{"formula": "BiIn8 (301) surface", "sg": "I4/mmm", "xc": "RPBE", "remark": "relaxed again to a c axis 7% longer than its try's", "DFT (RPBE) adsorption energy for O* [eV]": 0.76, "CO adsorption energy (RPBE) [eV]": -0.01, "E_ads(O) − E_ads(CO) (RPBE) [eV]": 0.77}